Calculated properties

Task: estimate the r²SCAN result for tetragonal Pd5CdAs (P4/mmm).
Answer: energy above hull 0.0 meV/atom, cohesive energy 3.91 eV/atom, states at Fermi level 0.29 per eV per atom, unenhanced Sommerfeld coefficient 4.83 mJ/(mol K²) and density 10.57 g/cm³

Q: What does r²SCAN give for AuBe5-type LuCu5?
A: The energy above hull is 0.0 meV/atom, the cohesive energy is 4.15 eV/atom, the states at Fermi level is 0.54 per eV per atom, the unenhanced Sommerfeld coefficient is 7.68 mJ/(mol K²) and the density is 9.94 g/cm³.

Q: What does r²SCAN give for cubic Ca6Sn2NH (Fm-3m)?
A: The isochoric heat capacity (50 K) is 70 J/(mol K), the isochoric heat capacity (100 K) is 139 J/(mol K), the isochoric heat capacity (200 K) is 195 J/(mol K), the isochoric heat capacity (298 K) is 217 J/(mol K), the isochoric heat capacity (600 K) is 239 J/(mol K) and the isochoric heat capacity (1000 K) is 246 J/(mol K).

Q: What does PET-MAD, harmonic, on a structure that the potential relaxed and DFT didn't give for triclinic SrCrTiO6 (P-1)?
A: The ratio of the lowest phonon gap's upper edge to its lower (1 if there is no gap) by a learned potential is 1.02, the zero-point energy by a learned potential is 70.5 meV per atom and the vibrational entropy at 298 K by a learned potential is 187.2 J/(mol K).

Task: estimate the r2SCAN+DMFT at 600 K with a fixed double counting result for monoclinic TaV5C3 (C2/m).
Answer: magnetic ions' share of the states at the poorer edge of the gap by DMFT, taken as 0 if there is no gap or a wide band sets it 0.00 % and electronic heat capacity coefficient by DMFT 16.11 mJ/(mol K²)

Task: estimate the PBEsol+DMFT result for epsilon-Fe3N.
Answer: electronic heat capacity coefficient γ 53.08 mJ/(mol K²)

Q: What does PBEsol+DMFT give for WRh2 (Immm)?
A: The electronic heat capacity coefficient γ is 7.161 mJ/(mol K²).

Q: What does r²SCAN give for tetragonal Cu2MgO4 (I41/amd)?
A: The vibrational entropy (50 K) is 7.7 J/(mol K), the vibrational entropy (100 K) is 29.4 J/(mol K), the vibrational entropy (200 K) is 79.1 J/(mol K), the vibrational entropy (298 K) is 123.9 J/(mol K), the vibrational entropy (600 K) is 226.1 J/(mol K) and the vibrational entropy (1000 K) is 310.1 J/(mol K).

Q: What does r²SCAN give for rhombohedral Sc4Pd2AuIn (R-3m)?
A: The energy above hull is 37 meV/atom, the cohesive energy is 4.55 eV/atom, the states at Fermi level is 0.64 per eV per atom, the unenhanced Sommerfeld coefficient is 12.16 mJ/(mol K²), the density is 7.54 g/cm³ and the formation energy with spin-orbit coupling is -0.799 eV/atom.

Task: estimate the r²SCAN result for monoclinic Ca2GaSbO6 (P21/c).
Answer: isochoric heat capacity (50 K) 20 J/(mol K), isochoric heat capacity (100 K) 75 J/(mol K), isochoric heat capacity (200 K) 154 J/(mol K), isochoric heat capacity (298 K) 193 J/(mol K), isochoric heat capacity (600 K) 232 J/(mol K) and isochoric heat capacity (1000 K) 243 J/(mol K)

Task: estimate the PET-MAD, harmonic, on a structure that the potential relaxed and DFT didn't result for orthorhombic SrMg4O5 (Pmmn).
Answer: ratio of the lowest phonon gap's upper edge to its lower (1 if there is no gap) by a learned potential 1, zero-point energy by a learned potential 66.5 meV per atom and vibrational entropy at 298 K by a learned potential 168 J/(mol K)

Task: estimate the r²SCAN result for orthorhombic WFeB (Pnma).
Answer: isochoric heat capacity (50 K) 9.0 J/(mol K), isochoric heat capacity (100 K) 27.3 J/(mol K), isochoric heat capacity (200 K) 49.5 J/(mol K), isochoric heat capacity (298 K) 60.3 J/(mol K), isochoric heat capacity (600 K) 70.5 J/(mol K) and isochoric heat capacity (1000 K) 73.2 J/(mol K)